Simulation summary

Q: What does r2SCAN+rVV10 with HSE06 band edges give for an arsenic vacancy in GeAs4Te7 (space group P-3m1, #164) (Wyckoff position 2d (1/3, 2/3, 0.16))?
A: The (0/-) CTL above the VBM is 0.00 eV, the (0/-) CTL below the CBM is 0.51 eV, the (-/2-) CTL above the VBM is 0.00 eV, the (-/2-) CTL below the CBM is 0.51 eV, the (2-/3-) CTL above the VBM is 0.01 eV and the (2-/3-) CTL below the CBM is 0.50 eV.

Q: What does r2SCAN+rVV10 give for Ba2ICl3 (space group P-4m2)?
A: The n(Ba 5p) per atom summed over filled states is 6.0, the VBM-referenced center of mass of the occupied Ba 5p partial DOS is -11.54 eV, the n(I 5p) per atom summed over filled states is 5.7, the VBM-referenced center of mass of the occupied I 5p partial DOS is -0.93 eV, the n(Cl 3p) per atom summed over filled states is 5.8 and the VBM-referenced center of mass of the occupied Cl 3p partial DOS is -1.93 eV.

Q: What does dielectric-dependent PBE0 give for BO1.09N0.27 deposited on Ge (remark: a learned potential made the glass; this method failed its lab check)?
A: The theoretical insulator band gap is 8.368 eV.

Task: estimate the r2SCAN+rVV10 and r2SCAN result for HgBeTe2 (space group Cm).
Answer: maximum e33 over all directions 0.17 C/m², effective d33 along the optimum direction 3.0 pC/N, highest piezoelectric d constant for shear deformation 4.3 pC/N, magnitude of the piezoelectric charge constant under hydrostatic pressure 0.8 pC/N, largest longitudinal piezoelectric voltage constant 23.2 mV m/N and maximum thickness-mode electromechanical coupling coefficient k_t² 0.2 %